{"compound": "AgCd2AlO4 (silver cadmium aluminum oxide)", "space_group": "I-42m, #121", "method": "r2SCAN + spin-orbit coupling", "remark": "The undoped crystal's own electrons and holes change the coefficient by 10 μV/K or more up to 10¹⁸ per cm³ at 300 K, up to 10²⁰ at 600 K and up to 10²⁰ at 900 K, and the second set's often at heavier doping and lower temperature too. Those values, of which some even have their sign reversed, hang on the gap, and on giving electrons and holes the same relaxation time. r2SCAN usually makes a gap too narrow. HSE06 gives these bands a gap of 1.34 eV", "undoped a-axis Seebeck coefficient at 300 K [μV/K]": -259, "undoped a-axis Seebeck coefficient at 600 K [μV/K]": -126, "undoped a-axis Seebeck coefficient at 900 K [μV/K]": -99, "Seebeck coefficient S_c of the undoped material at 300 K [μV/K]": -406, "Seebeck coefficient S_c of the undoped material at 600 K [μV/K]": -222, "Seebeck coefficient S_c of the undoped material at 900 K [μV/K]": -175}
{"compound": "FeSi4P4", "space_group": "P1, #1", "method": "r2SCAN + spin-orbit coupling", "remark": "The undoped crystal's own electrons and holes change the coefficient by 10 μV/K or more up to 10¹⁸ per cm³ at 900 K, and the second set's often at heavier doping and lower temperature too. Those values hang on the gap, and on giving electrons and holes the same relaxation time. r2SCAN usually makes a gap too narrow. HSE06 gives these bands a gap of 1.76 eV", "Seebeck coefficient along the maximum-conductivity direction at zero doping and T = 600 K [μV/K]": -883, "Seebeck coefficient along the maximum-conductivity direction at zero doping and T = 900 K [μV/K]": -604, "undoped Seebeck coefficient along the second-best conducting direction at 600 K [μV/K]": -728, "undoped Seebeck coefficient along the second-best conducting direction at 900 K [μV/K]": -483, "zero-doping Seebeck coefficient at 900 K in the third most conductive principal direction [μV/K]": -60}
{"compound": "RbCu3S2 (rubidium copper sulfide)", "space_group": "C2/m, #12", "method": "r2SCAN + spin-orbit coupling", "remark": "The undoped crystal's own electrons and holes change the coefficient by 10 μV/K or more up to 10¹⁹ per cm³ at 900 K, and the second set's often at heavier doping and lower temperature too. Those values hang on the gap, and on giving electrons and holes the same relaxation time. r2SCAN usually makes a gap too narrow. HSE06 gives these bands a gap of 1.54 eV", "Seebeck coefficient along the maximum-conductivity direction at zero doping and T = 600 K [μV/K]": 111, "Seebeck coefficient along the maximum-conductivity direction at zero doping and T = 900 K [μV/K]": 87, "undoped Seebeck coefficient along the second-best conducting direction at 600 K [μV/K]": -695, "undoped Seebeck coefficient along the second-best conducting direction at 900 K [μV/K]": -502, "zero-doping Seebeck coefficient at 600 K in the third most conductive principal direction [μV/K]": -629, "zero-doping Seebeck coefficient at 900 K in the third most conductive principal direction [μV/K]": -397}
{"compound": "In3GaN4 (indium gallium nitride)", "space_group": "Cm, #8", "method": "HSE06 + spin-orbit coupling", "intrinsic thermopower at 600 K [μV/K]": -723, "intrinsic thermopower at 900 K [μV/K]": -471}
{"compound": "orthorhombic copper germanium selenide", "method": "r2SCAN + spin-orbit coupling", "remark": "The undoped crystal's own electrons and holes change the coefficient by 10 μV/K or more up to 10²¹ per cm³ at 300 K, up to 10²¹ at 600 K and up to 10²¹ at 900 K, and the second set's often at heavier doping and lower temperature too. Those values, of which some even have their sign reversed, hang on the overlap, and on giving electrons and holes the same relaxation time. r2SCAN can close a real gap", "Seebeck coefficient S_c of the undoped material at 300 K [μV/K]": 34, "Seebeck coefficient S_c of the undoped material at 600 K [μV/K]": 47, "Seebeck coefficient S_c of the undoped material at 900 K [μV/K]": 56}
{"compound": "Cu2CdSiS4", "space_group": "Pmn21, #31", "method": "r2SCAN + spin-orbit coupling", "intrinsic thermopower at 900 K [μV/K]": -611}
{"compound": "Sr2ZnAsP", "space_group": "Cmc21, #36", "method": "r2SCAN + spin-orbit coupling", "undoped a-axis Seebeck coefficient at 600 K [μV/K]": -158, "undoped a-axis Seebeck coefficient at 900 K [μV/K]": -213, "thermopower S (undoped, b direction, 600 K) [μV/K]": -97, "thermopower S (undoped, b direction, 900 K) [μV/K]": 128, "Seebeck coefficient S_c of the undoped material at 600 K [μV/K]": -666, "Seebeck coefficient S_c of the undoped material at 900 K [μV/K]": -402}
{"compound": "YCuMgTe3", "space_group": "P21/m", "method": "r2SCAN + spin-orbit coupling", "remark": "The undoped crystal's own electrons and holes change the coefficient by 10 μV/K or more up to 10¹⁸ per cm³ at 600 K and up to 10¹⁹ at 900 K, and the second set's often at heavier doping and lower temperature too. Those values hang on the gap, and on giving electrons and holes the same relaxation time. r2SCAN usually makes a gap too narrow. HSE06 gives these bands a gap of 0.88 eV", "intrinsic thermopower at 300 K [μV/K]": -28, "intrinsic thermopower at 600 K [μV/K]": -18, "intrinsic thermopower at 900 K [μV/K]": -21}
{"compound": "BiCuSnS4 (bismuth copper tin sulfide)", "space_group": "Imma, #74", "method": "r2SCAN + spin-orbit coupling", "remark": "The undoped crystal's own electrons and holes change the coefficient by 10 μV/K or more up to 10²⁰ per cm³ at 300 K, up to 10²⁰ at 600 K and up to 10²¹ at 900 K, and the second set's often at heavier doping and lower temperature too. Those values, of which some even have their sign reversed, hang on the overlap, and on giving electrons and holes the same relaxation time. r2SCAN can close a real gap. HSE06 gives these bands a gap of 0.29 eV", "undoped a-axis Seebeck coefficient at 300 K [μV/K]": -37, "undoped a-axis Seebeck coefficient at 600 K [μV/K]": -44, "undoped a-axis Seebeck coefficient at 900 K [μV/K]": -61, "thermopower S (undoped, b direction, 300 K) [μV/K]": 26, "thermopower S (undoped, b direction, 600 K) [μV/K]": -7, "thermopower S (undoped, b direction, 900 K) [μV/K]": -30}
{"compound": "calcium-intercalated graphite (CaC6)", "method": "HSE06 + spin-orbit coupling", "intrinsic thermopower at 300 K [μV/K]": -2, "intrinsic thermopower at 600 K [μV/K]": -3, "intrinsic thermopower at 900 K [μV/K]": -5}
{"compound": "cadmium sulfide (CdS)", "space_group": "R3m, #160", "method": "r2SCAN + spin-orbit coupling", "undoped a-axis Seebeck coefficient at 900 K [μV/K]": -666, "Seebeck coefficient S_c of the undoped material at 900 K [μV/K]": -772}
{"compound": "arsenic trisulfide (As2S3)", "space_group": "C2/m, #12", "method": "r2SCAN + spin-orbit coupling", "remark": "The undoped crystal's own electrons and holes change the coefficient by 10 μV/K or more up to 10¹⁹ per cm³ at 900 K, and the second set's often at heavier doping and lower temperature too. Those values hang on the gap, and on giving electrons and holes the same relaxation time. r2SCAN usually makes a gap too narrow", "Seebeck coefficient along the maximum-conductivity direction at zero doping and T = 600 K [μV/K]": -446, "Seebeck coefficient along the maximum-conductivity direction at zero doping and T = 900 K [μV/K]": -364, "undoped Seebeck coefficient along the second-best conducting direction at 600 K [μV/K]": 86, "undoped Seebeck coefficient along the second-best conducting direction at 900 K [μV/K]": -41, "zero-doping Seebeck coefficient at 600 K in the third most conductive principal direction [μV/K]": 219, "zero-doping Seebeck coefficient at 900 K in the third most conductive principal direction [μV/K]": 158}
{"compound": "intermetallic Rb3Au7", "space_group": "Cmmm, #65", "method": "r2SCAN + spin-orbit coupling", "remark": "The undoped crystal's own electrons and holes change the coefficient by 10 μV/K or more up to 10²¹ per cm³ at 300 K, up to 10²¹ at 600 K and up to 10²¹ at 900 K, and the second set's often at heavier doping and lower temperature too. Those values, of which some even have their sign reversed, hang on the overlap, and on giving electrons and holes the same relaxation time. r2SCAN can close a real gap. HSE06 gives these bands no gap", "Seebeck coefficient S_c of the undoped material at 300 K [μV/K]": -4, "Seebeck coefficient S_c of the undoped material at 600 K [μV/K]": -7, "Seebeck coefficient S_c of the undoped material at 900 K [μV/K]": -7}
{"compound": "ZrGeTeSe3", "space_group": "Cmc21, #36", "method": "r2SCAN + spin-orbit coupling", "remark": "The undoped crystal's own electrons and holes change the coefficient by 10 μV/K or more up to 10¹⁸ per cm³ at 600 K and up to 10¹⁹ at 900 K, and the second set's often at heavier doping and lower temperature too. Those values hang on the gap, and on giving electrons and holes the same relaxation time. r2SCAN usually makes a gap too narrow. HSE06 gives these bands a gap of 0.86 eV", "undoped a-axis Seebeck coefficient at 300 K [μV/K]": -522, "undoped a-axis Seebeck coefficient at 600 K [μV/K]": -280, "undoped a-axis Seebeck coefficient at 900 K [μV/K]": -185, "thermopower S (undoped, b direction, 300 K) [μV/K]": 215, "thermopower S (undoped, b direction, 600 K) [μV/K]": 153, "thermopower S (undoped, b direction, 900 K) [μV/K]": 139}
{"compound": "Ag2Zn2TeO6", "space_group": "C2/m", "method": "r2SCAN + spin-orbit coupling", "remark": "The undoped crystal's own electrons and holes change the coefficient by 10 μV/K or more up to 10¹⁸ per cm³ at 900 K, and the second set's often at heavier doping and lower temperature too. Those values hang on the gap, and on giving electrons and holes the same relaxation time. r2SCAN usually makes a gap too narrow. HSE06 gives these bands a gap of 2.12 eV", "Seebeck coefficient along the maximum-conductivity direction at zero doping and T = 600 K [μV/K]": -693, "Seebeck coefficient along the maximum-conductivity direction at zero doping and T = 900 K [μV/K]": -510, "undoped Seebeck coefficient along the second-best conducting direction at 600 K [μV/K]": -519, "undoped Seebeck coefficient along the second-best conducting direction at 900 K [μV/K]": -356, "zero-doping Seebeck coefficient at 600 K in the third most conductive principal direction [μV/K]": -518, "zero-doping Seebeck coefficient at 900 K in the third most conductive principal direction [μV/K]": -346}
{"compound": "Li3PrSb2 (lithium praseodymium antimonide)", "space_group": "P-3m1, #164", "method": "hybrid DFT (HSE06)", "undoped a-axis Seebeck coefficient at 300 K [μV/K]": -217, "undoped a-axis Seebeck coefficient at 600 K [μV/K]": -167, "undoped a-axis Seebeck coefficient at 900 K [μV/K]": -126, "Seebeck coefficient S_c of the undoped material at 300 K [μV/K]": 155, "Seebeck coefficient S_c of the undoped material at 600 K [μV/K]": 126, "Seebeck coefficient S_c of the undoped material at 900 K [μV/K]": 118}
{"compound": "Al3BC", "space_group": "P63/mmc, #194", "method": "r2SCAN + spin-orbit coupling", "remark": "The undoped crystal's own electrons and holes change the coefficient by 10 μV/K or more up to 10¹⁸ per cm³ at 600 K and up to 10¹⁹ at 900 K, and the second set's often at heavier doping and lower temperature too. Those values hang on the gap, and on giving electrons and holes the same relaxation time. r2SCAN usually makes a gap too narrow. HSE06 gives these bands a gap of 0.99 eV", "undoped a-axis Seebeck coefficient at 600 K [μV/K]": -161, "undoped a-axis Seebeck coefficient at 900 K [μV/K]": -104, "Seebeck coefficient S_c of the undoped material at 600 K [μV/K]": -596, "Seebeck coefficient S_c of the undoped material at 900 K [μV/K]": -468}
{"compound": "AgAuTe", "space_group": "C2/m", "method": "HSE06 + spin-orbit coupling", "zero-doping Seebeck coefficient at 300 K in the third most conductive principal direction [μV/K]": 2, "zero-doping Seebeck coefficient at 600 K in the third most conductive principal direction [μV/K]": 4, "zero-doping Seebeck coefficient at 900 K in the third most conductive principal direction [μV/K]": 4}
{"compound": "Sr6Se5 (strontium selenide)", "space_group": "C2/m, #12", "method": "r2SCAN + spin-orbit coupling", "remark": "The undoped crystal's own electrons and holes change the coefficient by 10 μV/K or more up to 10¹⁸ per cm³ at 300 K, up to 10²⁰ at 600 K and up to 10²⁰ at 900 K, and the second set's often at heavier doping and lower temperature too. Those values, of which some even have their sign reversed, hang on the gap, and on giving electrons and holes the same relaxation time. r2SCAN usually makes a gap too narrow. HSE06 gives these bands a gap of 0.71 eV", "zero-doping Seebeck coefficient at 300 K in the third most conductive principal direction [μV/K]": -648, "zero-doping Seebeck coefficient at 600 K in the third most conductive principal direction [μV/K]": -352, "zero-doping Seebeck coefficient at 900 K in the third most conductive principal direction [μV/K]": -261}
{"compound": "SrCaSn2Te4 (strontium calcium tin telluride)", "space_group": "P2/m, #10", "method": "r2SCAN + spin-orbit coupling", "intrinsic thermopower at 900 K [μV/K]": -33}
{"compound": "RbCuO (rubidium copper oxide)", "space_group": "I4/mmm, #139", "method": "r2SCAN + spin-orbit coupling", "remark": "The undoped crystal's own electrons and holes change the coefficient by 10 μV/K or more up to 10¹⁸ per cm³ at 900 K, and the second set's often at heavier doping and lower temperature too. Those values hang on the gap, and on giving electrons and holes the same relaxation time. r2SCAN usually makes a gap too narrow; The holes are so heavy that they may hop rather than move in bands, which the calculation assumes", "intrinsic thermopower at 900 K [μV/K]": -819}
{"compound": "Ag2HgSnTe2S2", "space_group": "C2, #5", "method": "r2SCAN + spin-orbit coupling", "remark": "The undoped crystal's own electrons and holes change the coefficient by 10 μV/K or more up to 10¹⁸ per cm³ at 300 K, up to 10¹⁹ at 600 K and up to 10²⁰ at 900 K, and the second set's often at heavier doping and lower temperature too. Those values, of which some even have their sign reversed, hang on the gap, and on giving electrons and holes the same relaxation time. r2SCAN usually makes a gap too narrow. HSE06 gives these bands a gap of 0.58 eV", "Seebeck coefficient along the maximum-conductivity direction at zero doping and T = 300 K [μV/K]": -214, "Seebeck coefficient along the maximum-conductivity direction at zero doping and T = 600 K [μV/K]": -126, "Seebeck coefficient along the maximum-conductivity direction at zero doping and T = 900 K [μV/K]": -96, "undoped Seebeck coefficient along the second-best conducting direction at 300 K [μV/K]": -226, "undoped Seebeck coefficient along the second-best conducting direction at 600 K [μV/K]": -130, "undoped Seebeck coefficient along the second-best conducting direction at 900 K [μV/K]": -109}
{"compound": "Hf2ZrPd4Sb4 (hafnium zirconium palladium antimonide)", "space_group": "I-42m, #121", "method": "HSE06 + spin-orbit coupling", "intrinsic thermopower at 600 K [μV/K]": 28, "intrinsic thermopower at 900 K [μV/K]": 6}
{"compound": "MoSeS", "space_group": "P-3m1", "method": "HSE06 + spin-orbit coupling", "intrinsic thermopower at 900 K [μV/K]": -130}
{"compound": "monoclinic BaBiO3", "space_group": "C2/m", "method": "r2SCAN + spin-orbit coupling", "remark": "The undoped crystal's own electrons and holes change the coefficient by 10 μV/K or more up to 10¹⁸ per cm³ at 300 K, up to 10²⁰ at 600 K and up to 10²⁰ at 900 K, and the second set's often at heavier doping and lower temperature too. Those values, of which some even have their sign reversed, hang on the gap, and on giving electrons and holes the same relaxation time. r2SCAN usually makes a gap too narrow. HSE06 gives these bands a gap of 0.59 eV", "Seebeck coefficient along the maximum-conductivity direction at zero doping and T = 300 K [μV/K]": -140, "Seebeck coefficient along the maximum-conductivity direction at zero doping and T = 600 K [μV/K]": -76, "Seebeck coefficient along the maximum-conductivity direction at zero doping and T = 900 K [μV/K]": -63, "undoped Seebeck coefficient along the second-best conducting direction at 300 K [μV/K]": 61, "undoped Seebeck coefficient along the second-best conducting direction at 600 K [μV/K]": 24, "undoped Seebeck coefficient along the second-best conducting direction at 900 K [μV/K]": -6}
{"compound": "TlMo3Te3 (thallium molybdenum telluride)", "space_group": "P63/m, #176", "method": "HSE06 + spin-orbit coupling", "undoped a-axis Seebeck coefficient at 300 K [μV/K]": -6, "undoped a-axis Seebeck coefficient at 600 K [μV/K]": -18, "undoped a-axis Seebeck coefficient at 900 K [μV/K]": -34, "Seebeck coefficient S_c of the undoped material at 300 K [μV/K]": 26, "Seebeck coefficient S_c of the undoped material at 600 K [μV/K]": 8, "Seebeck coefficient S_c of the undoped material at 900 K [μV/K]": 1}
{"compound": "Ca4Cu3Zn2P5", "space_group": "P63/mmc", "method": "r2SCAN + spin-orbit coupling", "remark": "The undoped crystal's own electrons and holes change the coefficient by 10 μV/K or more up to 10¹⁹ per cm³ at 300 K, up to 10¹⁹ at 600 K and up to 10²⁰ at 900 K, and the second set's often at heavier doping and lower temperature too. Those values hang on the gap, and on giving electrons and holes the same relaxation time. r2SCAN usually makes a gap too narrow. HSE06 gives these bands a gap of 0.59 eV", "intrinsic thermopower at 300 K [μV/K]": 104, "intrinsic thermopower at 600 K [μV/K]": 66, "intrinsic thermopower at 900 K [μV/K]": 49}
{"compound": "SrAuScTe3", "space_group": "P21/m", "method": "HSE06 + spin-orbit coupling", "zero-doping Seebeck coefficient at 300 K in the third most conductive principal direction [μV/K]": 286, "zero-doping Seebeck coefficient at 600 K in the third most conductive principal direction [μV/K]": 142, "zero-doping Seebeck coefficient at 900 K in the third most conductive principal direction [μV/K]": 88}
{"compound": "CdZn2Se3", "space_group": "Cc", "method": "r2SCAN + spin-orbit coupling", "Seebeck coefficient along the maximum-conductivity direction at zero doping and T = 900 K [μV/K]": -568, "undoped Seebeck coefficient along the second-best conducting direction at 900 K [μV/K]": -585, "zero-doping Seebeck coefficient at 900 K in the third most conductive principal direction [μV/K]": -566}
{"compound": "La2AgP2O", "space_group": "C2/m, #12", "method": "HSE06 + spin-orbit coupling", "zero-doping Seebeck coefficient at 300 K in the third most conductive principal direction [μV/K]": -138, "zero-doping Seebeck coefficient at 600 K in the third most conductive principal direction [μV/K]": -64, "zero-doping Seebeck coefficient at 900 K in the third most conductive principal direction [μV/K]": -69}
{"compound": "rock-salt calcium telluride", "space_group": "Fm-3m, #225", "method": "HSE06 + spin-orbit coupling", "intrinsic thermopower at 900 K [μV/K]": -245}
{"compound": "TeSe4", "space_group": "Cc, #9", "method": "HSE06 + spin-orbit coupling", "intrinsic thermopower at 600 K [μV/K]": 284, "intrinsic thermopower at 900 K [μV/K]": 216}